Calculated properties

At the DFT (LDA) level, tetragonal SrNiMnGe<sub>2</sub> (#119) (-1.5% (110) biaxial strain) shows an average DOS within approximately ±0.2 eV of the Fermi level of 0.870 states/eV per atom, a spin polarization near E<sub>F</sub> of -6.21 % and a max. atomic spin moment m<sub>s</sub> of 2.178 μ_B.